DFT results

formula & space group & case & theory & remark & result \\
\hline
wurtzite ZnTe & - & Te$_{i}$ defect & r2SCAN+rVV10 with HSE06 band edges & - & ZPL energy for hole capture by the -2 charge state 1.96 eV; reorganization energy for hole capture by the q = -2 defect 0.74 eV; luminescence band maximum for radiative capture of a hole by the defect with charge -2 1.22 eV; spectral width of the emission at T = 300 K (h⁺ capture, initial q = -2) 0.46 eV \\
LiTaO3 & Pm-3m & - & PBEsol & doubtful: two programs disagree under PBEsol & lowest zone-center optical phonon frequency (negative if imaginary) -220.6 cm^-1 \\